{"compound": "intermetallic Lu3Pd6Ag2Au", "space_group": "C2/m", "method": "HSE06 hybrid DFT", "cell volume V [Å³]": 418.3, "number of formula units Z": 2, "volume per atom [Å³]": 17.43}
{"compound": "BaPtH6 (barium platinum hydride)", "space_group": "R-3m", "method": "r2SCAN meta-GGA", "cell volume V (hexagonal axes, 24 atoms) [Å³]": 290.9, "volume per atom [Å³]": 12.12}
{"compound": "C11H15N5OS2", "space_group": "P-1", "method": "r2SCAN+rVV10", "cell volume V [Å³]": 673.9, "number of atoms in the cell": 68}
{"compound": "YScN2", "space_group": "P-4m2", "method": "DFT-LDA", "cell volume V [Å³]": 62.06, "number of atoms in the cell": 4}